Calculated properties

compound	space group	functional	result
SrAu₄As₂	R3̄m	DFT-r2SCAN	cell volume V (hexagonal axes) 443.6 Å³; number of atoms in the cell 21
LaCsTe₂	R3m	DFT-HSE06	unit cell volume (hexagonal axes) 525.4 Å³; number of formula units Z 3; volume per atom 43.78 Å³
GdAu2	Imma	DFT-r2SCAN	unit cell volume (Z = 4) 262.4 Å³; volume per atom 21.87 Å³
SrAuBi	I41md	DFT-r2SCAN	unit cell volume 371.9 Å³; number of formula units Z 4; volume per atom 30.99 Å³
LuVPO	Pmma	DFT-r2SCAN	unit cell volume (8 atoms) 135.6 Å³
NbMnCoGa	I-4m2	DFT-r2SCAN	unit cell volume (Z = 2) 109.0 Å³
GeSnO₃	R3̄c	DFT-r2SCAN	cell volume V (hexagonal axes) 374.2 Å³; number of atoms in the cell 30; volume per atom 12.47 Å³
Ga3AlAs4	P3m1	DFT-PBEsol	unit-cell volume 182.0 Å³; number of formula units Z 1
vanadium disulfide	Pnnm	DFT-PBE	unit cell volume (Z = 2) 104.8 Å³; volume per atom 17.47 Å³
SrCsSb	P6₃/mmc	PBEsol+D3	unit-cell volume 218.8 Å³; number of formula units Z 2
GaCoIrSc	F4̄3m	PET-OMat-S (machine-learned potential)	cell volume V 231.8 Å³; number of atoms in the cell 16
Cs₂SeS₂	Cmc2₁	DFT-PBEsol	volume of the conventional unit cell 664.6 Å³; number of formula units Z 4
Be₂NF	Pmmn	r²SCAN+rVV10	conventional cell volume (8 atoms) 60.40 Å³
rock-salt cadmium(II) sulfide	-	PET-MAD-S 1.6 (machine-learned potential)	unit cell volume (Z = 4) 161.6 Å³
HgBiCaO₃	P3̄m1	r²SCAN+rVV10	unit-cell volume (Z = 2) 207.4 Å³
Cd₇Se₅Te₂	R3m	DFT-PBEsol	volume of the unit cell (hexagonal axes, 42 atoms) 1251 Å³; volume per atom 29.78 Å³
β-chromic phosphate	-	r²SCAN+U	cell volume 248.2 Å³; number of formula units Z 4
Zn₂GeS₄	I4̄2m	B3LYP	unit cell volume (Z = 2) 318.5 Å³
PtMo₇	P4/mmm	SevenNet-0 (machine-learned potential)	unit cell volume 126.7 Å³; number of atoms in the cell 8
Al₂Pt₄LaMg	R3̄m	DFT-PBEsol	conventional cell volume (hexagonal axes) 421.0 Å³; number of atoms in the cell 24
BaAgOBr	Pmma	DFT-PBE	cell volume (16 atoms) 492.0 Å³; volume per atom 30.75 Å³
TiMo2ReS8	Pmm2	PBE+D3(BJ)	cell volume 205.3 Å³; number of formula units Z 1
ZnCo₃	P4/mmm	DFT-HSE06	volume of the unit cell 48.20 Å³; number of atoms in the cell 4
MnNiCa₃O₆	R3̄c	DFT-r2SCAN	volume of the unit cell (hexagonal axes, Z = 6) 752.4 Å³
AlGa₅N₆	R3	TPSS	unit-cell volume (hexagonal axes, 36 atoms) 411.3 Å³
NiPd₂Co	Pmm2	EAM (force field)	unit cell volume (Z = 1) 52.61 Å³; volume per atom 13.15 Å³
ZnZrB₂O₆	R3̄	r²SCAN+rVV10	conventional cell volume (hexagonal axes, 30 atoms) 294.9 Å³
Ti₉Mg₆N₁₆	P2	DFT-HSE06	volume of the conventional unit cell (31 atoms) 303.5 Å³; volume per atom 9.790 Å³
Hf3TiN4	R-3m	DFT-PBE	conventional cell volume (hexagonal axes) 268.5 Å³; number of formula units Z 3
NbVNi2	P4/mmm	DFT-r2SCAN	conventional cell volume (Z = 1) 51.64 Å³
Pt₃PdSi₄	Pm	MACE-MPA-0 (machine-learned potential)	volume of the conventional unit cell 120.7 Å³; number of atoms in the cell 8; volume per atom 15.08 Å³
Ge₂SbAuTe₅	P3m1	SevenNet-0 (machine-learned potential)	unit-cell volume 258.1 Å³; number of atoms in the cell 9